TiW2Re (Immm), (112) surface
functional: RPBE
remark: on (112), C next to Re, Ti and W, O to Ti and W
RPBE activation energy for CO* dissociation: 0.55 eV
E_TS for CO dissociation in RPBE: -1.27 eV
final-state energy E_FS for CO dissociation (adjacent fragments, RPBE): -3.15 eV